Q: What does PBEsol give for BaPbHf2O6 (Pmm2) (remark: doubtful)?
A: The unit cell volume is 142.0 Å³ and the number of atoms in the cell is 10.

Task: estimate the PBEsol result for B2 MgLi (Pm-3m, No. 221).
Answer: volume of the conventional unit cell (Z = 1) 39.79 Å³

Task: estimate the WC result for Sb (Pm-3m).
Answer: cell volume V (1 atom) 28.61 Å³

Q: What does optB86b-vdW give for LiZrPtIn (F-43m, No. 216)?
A: The volume of the unit cell (16 atoms) is 274.6 Å³.

Q: What does rigid-ion Morse (force field) give for BaSrTi2O6 (Fm-3m)?
A: The conventional cell volume is 498.5 Å³ and the number of atoms in the cell is 40.

Q: What does r2SCAN give for Y6CN2S3 (C2/m, No. 12)?
A: The unit cell volume is 434.6 Å³ and the number of atoms in the cell is 24.

Q: What does LDA give for MnNiSn (P63/mmc)?
A: The cell volume V is 82.30 Å³ and the number of atoms in the cell is 6.

Q: What does mBEEF give for GaB3N4 (P-43m, No. 215)?
A: The unit cell volume is 57.19 Å³ and the number of formula units Z is 1.